DFT results

Ba$_{4}$MnRh$_{4}$Cu (P2/m) by r2SCAN+rVV10, harmonic -> most imaginary phonon (negative, or 0 if there is none) by r2SCAN 0 cm⁻¹, top of the phonon spectrum by r2SCAN 236 cm⁻¹, mean phonon frequency by r2SCAN 106 cm⁻¹, ratio of the lowest phonon gap's upper edge to its lower (1 if there is no gap) by r2SCAN 1.13, zero-point energy by r2SCAN 19.8 meV per atom, vibrational entropy at 298 K by r2SCAN 461 J/(mol K)